First-principles data

Compound & Space group & Functional & Remark & Result \\
\hline
Ag2CuSn9 & C2/m & DFT (PBEsol) & - & unit cell volume (24 atoms) 579.2 Å³; volume per atom 24.13 Å³ \\
Hg$_2$O$_7$Ta$_2$ & P3$_1$21 & DFT (r2SCAN) & - & unit cell volume 865.9 Å³; number of formula units Z 6; volume per atom 13.12 Å³ \\
Ag$_2$SSe$_2$Ti & Cmc2$_1$ & DFT (PBEsol) & - & unit cell volume (Z = 4) 538.4 Å³ \\
ordered FeSe$_{0.5}$Te$_{0.5}$ & P$\bar{3}$m1 & DFT (PBE) & - & unit cell volume (8 atoms) 139.9 Å³ \\
BaGa$_2$LiN$_2$NaO$_2$ & P2/m & DFT (LDA) & - & unit cell volume 224.6 Å³; number of atoms in the cell 18 \\
Bi$_3$AlEu$_3$ & Cmce, No. 64 & PBE+U & - & unit cell volume 2019 Å³; number of atoms in the cell 56; volume per atom 36.06 Å³ \\
AgCsPo & P4/nmm & r2SCAN+SOC & - & unit cell volume 233.4 Å³; number of atoms in the cell 6 \\
In3Ga3P4Sb2 & P3m1 & DFT (r2SCAN) & - & unit cell volume (12 atoms) 310.1 Å³ \\
Br$_5$CsRb$_4$ & I4/mmm & DFT (r2SCAN) & - & unit cell volume 863.8 Å³; number of formula units Z 2 \\
rutile (titanium(IV) oxide) & - & Buckingham (force field) & - & unit cell volume 60.73 Å³; number of formula units Z 2 \\
LaNa$_6$Sb$_3$ & Immm & hybrid DFT (HSE06) & - & unit cell volume (Z = 2) 572.0 Å³; volume per atom 28.60 Å³ \\
Ba$_8$Bi$_4$H$_2$O & I4/mmm & DFT (PBEsol) & - & unit cell volume 1018 Å³; number of atoms in the cell 30 \\
Cl$_5$Fr$_2$OTa & I4mm & DFT (r2SCAN) & - & unit cell volume 573.5 Å³; number of formula units Z 2 \\
KCl (muriate of potash) & - & DFT (PBE) & - & unit cell volume 258.6 Å³; number of formula units Z 4; volume per atom 32.33 Å³ \\
CdAl2Te4 & P-42m & DFT (r2SCAN) & - & unit cell volume (Z = 1) 230.3 Å³ \\
InSe$_3$Sn & P$\bar{3}$1m & r2SCAN+rVV10 & - & unit cell volume (10 atoms) 277.9 Å³ \\
AlNaTe$_2$ & I$\bar{4}$2d & revM06 & doubtful: it relaxed to a cell whose proportions differ from the given one's by over 8% & unit cell volume (Z = 4) 526.9 Å³ \\
Cd$_3$Mg$_3$Sn$_2$Zn$_4$ & I4/mmm & DFT (r2SCAN) & - & unit cell volume 476.0 Å³; number of formula units Z 2 \\
vacancy-ordered double perovskite cesium hexaiodohafnate & - & HSE06+D3 & - & unit cell volume 1490 Å³; number of atoms in the cell 36 \\
Ca$_2$SbTe$_4$Tl & R3m & DFT (r2SCAN) & - & unit cell volume (hexagonal axes, Z = 3) 816.0 Å³ \\
HgS$_2$SeTeZn$_3$ & Pmm2 & Stillinger-Weber (force field) & - & unit cell volume 190.8 Å³; number of formula units Z 1 \\
ScAlTa2O8 & Cmmm & hybrid DFT (HSE06) & - & unit cell volume (Z = 2) 265.7 Å³ \\
CsCl-type CaPd & - & DFT (r2SCAN) & - & unit cell volume (Z = 1) 43.02 Å³ \\
CaO$_8$Sb$_4$Sr & Cm & MACE-MPA-0+D3(BJ) (machine-learned potential) & - & unit cell volume 494.5 Å³; number of formula units Z 2 \\
MgS (magnesium monosulfide) & P6$_3$mc & CHGNet 0.3.0 (machine-learned potential) & - & unit cell volume (Z = 8) 369.2 Å³ \\
NiO$_8$S$_2$ & C2/m & r2SCAN+U+rVV10 & - & unit cell volume (22 atoms) 268.4 Å³ \\
Cu$_2$V$_2$O$_7$ (copper divanadate) & C2 & r2SCAN+U+rVV10 & - & unit cell volume (44 atoms) 577.3 Å³ \\
Al$_3$Ga$_2$N$_3$P$_2$ & R3m & PET-MAD-S 1.6 (machine-learned potential) & - & unit cell volume (hexagonal axes, 30 atoms) 426.6 Å³; volume per atom 14.22 Å³ \\
AlGaPt$_4$Sc$_2$ & Amm2 & DFT (r2SCAN) & - & unit cell volume 264.0 Å³; number of formula units Z 2 \\
MgCl$_2$ (anhydrous magnesium chloride) & P4$_2$/mnm & DFT (r2SCAN) & - & unit cell volume (6 atoms) 130.2 Å³ \\
ordered SrTe$_{1.5}$Se$_{1.5}$ & Cm & hybrid DFT (HSE06) & - & unit cell volume (16 atoms) 466.1 Å³ \\
AuCu$_2$La & R3m & hybrid DFT (HSE06) & - & unit cell volume (hexagonal axes, 12 atoms) 248.3 Å³; volume per atom 20.69 Å³ \\